Calculated properties

- Ta2Co5AlB2 (No. 127): r²SCAN magnitude of the Al quadrupole coupling constant 1.64 MHz, highest zero-field quadrupole resonance frequency of the Al nuclei 0.492 MHz, Vzz at the B nucleus -0.08 ×10²¹ V/m², ηQ(B) 0.13, magnitude of the B quadrupole coupling constant 0.078 MHz, highest zero-field quadrupole resonance frequency of the B nuclei 0.039 MHz
- C15H18ClNO2 (No. 4): r²SCAN+rVV10 magnitude of the Cl quadrupole coupling constant 67.4 MHz, highest zero-field quadrupole resonance frequency of the Cl nuclei 33.8 MHz
- BaCu2ZrS4 (No. 23): r²SCAN magnitude of the Cu quadrupole coupling constant 46.6 MHz, highest zero-field quadrupole resonance frequency of the Cu nuclei 23.3 MHz, Vzz at the Zr nucleus -3.35 ×10²¹ V/m², ηQ(Zr) 0.18, magnitude of the Zr quadrupole coupling constant 14.2 MHz, highest zero-field quadrupole resonance frequency of the Zr nuclei 4.24 MHz
- K2CaMgF6 (No. 123): r²SCAN magnitude of the Ca quadrupole coupling constant 2.03 MHz, highest zero-field quadrupole resonance frequency of the Ca nuclei 0.435 MHz, Vzz at the Mg nucleus 1.81 ×10²¹ V/m², ηQ(Mg) 0.00, magnitude of the Mg quadrupole coupling constant 8.71 MHz, highest zero-field quadrupole resonance frequency of the Mg nuclei 2.61 MHz
- C15H7BBr4F2N2 (No. 15): r²SCAN+rVV10 magnitude of the N quadrupole coupling constant 2.23 MHz, highest zero-field quadrupole resonance frequency of the N nuclei 1.99 MHz, Vzz at the F nucleus 14.9 ×10²¹ V/m², ηQ(F) 0.06
- CoNiRh2 (No. 123): r²SCAN magnitude of the Ni quadrupole coupling constant 1.54 MHz, highest zero-field quadrupole resonance frequency of the Ni nuclei 0.768 MHz, Vzz at the Rh nucleus 0.88 ×10²¹ V/m², ηQ(Rh) 0.79
- Sr2Pt3ZnGe4 (P-4m2): r²SCAN magnitude of the Zn quadrupole coupling constant 3.69 MHz, highest zero-field quadrupole resonance frequency of the Zn nuclei 1.11 MHz
- HfTi2Ge (Cmcm): r²SCAN magnitude of the Ge quadrupole coupling constant 6.06 MHz, highest zero-field quadrupole resonance frequency of the Ge nuclei 1.00 MHz
- Mn3AsN (No. 140): r²SCAN magnitude of the N quadrupole coupling constant 0.311 MHz, highest zero-field quadrupole resonance frequency of the N nuclei 0.269 MHz
- CsRb2InP2 (No. 72): r²SCAN+rVV10 magnitude of the Rb quadrupole coupling constant 24.2 MHz, highest zero-field quadrupole resonance frequency of the Rb nuclei 12.7 MHz, Vzz at the In nucleus -1.93 ×10²¹ V/m², ηQ(In) 0.55, magnitude of the In quadrupole coupling constant 36.0 MHz, highest zero-field quadrupole resonance frequency of the In nuclei 5.85 MHz
- Sc3RhIn2AlGe2 (No. 38): r²SCAN magnitude of the Ge quadrupole coupling constant 33.1 MHz, highest zero-field quadrupole resonance frequency of the Ge nuclei 5.47 MHz
- MoNiPt2 (No. 139): r²SCAN magnitude of the Ni quadrupole coupling constant 8.47 MHz, highest zero-field quadrupole resonance frequency of the Ni nuclei 4.24 MHz